We ran r²SCAN on Mo3 Nb3 Ta2 [Immm] and found that its D(EF) with spin-orbit interaction is 0.75 per eV per atom. We ran r²SCAN on rock-salt BaTe [Fm-3m] (+1.5% biaxial strain in the (001) plane) and found that its frequency of the lowest Γ-point optical mode (negative values denote imaginary frequencies) is 83.39 1/cm, its κl,avg (300 K) is 6.761 W/(m K), its lattice thermal conductivity κ⊥ (normal to c) at 300 K is 6.172 W/(m K), its κL,c(300 K) is 7.940 W/(m K) and its orientation-averaged phonon thermal conductivity at 300 K for isotopically pure material is 6.973 W/(m K). We ran r2SCAN+rVV10 on As2 Cs1 In1 Mg1 [C2/m] and found that its centroid of the occupied As 4s PDOS (E_VBM = 0) is -9.89 eV, its As 4p orbital occupancy per atom is 4.3 and its centroid of the occupied As 4p PDOS (E_VBM = 0) is -1.66 eV. We ran DD-r2SCANH on SbSeCl [P21/m] and found that its calculated direct gap Eg,dir is 1.852 eV.